Cs2Ru4As3P (Amm2) / LAK / theoretical band gap: 0.00 eV
W4Se5STe2 (P1) / r2SCAN+D3(BJ)+SOC (remark: doubtful: it includes the strain energy of another functional's geometry) / formation energy: -0.48 eV per atom
MnFe3Ge4 (R3), on the lattice of MnFe3Si4 / DFT-PBEsol / density of states within about 0.2 eV of the Fermi level: 0.900 states/eV per atom / spin polarisation near the Fermi level: -12.27 % / largest spin moment on one atom: 0.522 μB
SnGeTe2 (R3m), p-type transport / HSE06 + SOC / Seebeck coefficient at 300 K (doping 1e+18 per cm³): -19 μV/K / Seebeck coefficient at 300 K (doping 1e+19 per cm³): 132 μV/K / Seebeck coefficient at 300 K (doping 1e+20 per cm³): 51 μV/K
LaLuCu2O2Te2 (P4mm), constrained to the LaLuCu2O2Se2 lattice / DFT-PBEsol (remark: without LO-TO splitting) / highest zone-center phonon: 498 cm⁻¹
C15H18N2O2S (P-1), H vacancy, site 2i at 0.38 0.48 0.26, in equilibrium with the phases into which the crystal would decompose / r2SCAN+rVV10 with HSE06 band edges / formation energy with Fermi level in mid gap: 1.36 eV
BaLaNi2Ru2Ge4 (C222) / hybrid DFT (HSE06) / volume: 19.0 Å³ per atom
K3Y3MnS8 (R-3m) / r2SCAN+rVV10 / formation energy: -1.84 eV per atom
ReMn2GeC (Cmcm) / DFT (r2SCAN) / density: 9.82 g/cm³ / cohesive energy: 5.07 eV/atom / states at Fermi level: 0.505 per eV per atom
Ti3FeAl4 (P4/mmm), on the lattice of Mn3FeAl4 / DFT (r2SCAN) (remark: doubtful: it relaxed to a cell whose proportions differ from the given one's by over 8%) / lowest optical phonon at the zone centre (negative if imaginary): 138.8 cm⁻¹
C8H14Br2N2O2 (P21/c) / r2SCAN+rVV10 / quadrupole coupling size (N): 3.10 MHz / highest NQR line (N): 2.66 MHz / field gradient Vzz (Br): 75.6 ×10²¹ V/m² / field gradient's asymmetry (Br): 0.03 / quadrupole coupling size (Br): 564 MHz / highest NQR line (Br): 282 MHz
RbCaTaS4 (P21/m) / r2SCAN+rVV10 / electron effective mass: 1.40 electron masses
Sc2CoGa8 (P4/mmm) / DFT (r2SCAN) / plasma frequency: 4.92 eV / rms Fermi velocity: 7.06 ×10⁵ m/s / resistivity times mean free path: 15.0 ×10⁻¹⁶ Ω m² / lowest plasma frequency: 3.55 eV / highest plasma frequency: 5.48 eV / resistivity times mean free path along best axis: 12.5 ×10⁻¹⁶ Ω m²
WC-type TaC / DFT (r2SCAN) (remark: the magnetic order is undecided) / magnetic moment: 0.00 μB per atom
tetragonal CuGaS2(101) covered by rhombohedral LaCuO2(01-12) / r2SCAN+rVV10 / work of separation: 1.16 J/m² / shortest distance across: 1.85 Å / interface dipole: -2.03 eV
Fr3MnO4 (Imm2) / r2SCAN+U+rVV10 shifted to the HSE06 gap / onset of direct absorption at 1 per μm: 3.80 eV / theoretical onset above band gap: 0.04 eV / onset of direct absorption at 10 per μm: 3.89 eV / direct absorption at 589 nm: 0.00 per μm / efficiency of an ideal solar cell 0.5 μm thick by direct absorption: 0.2 %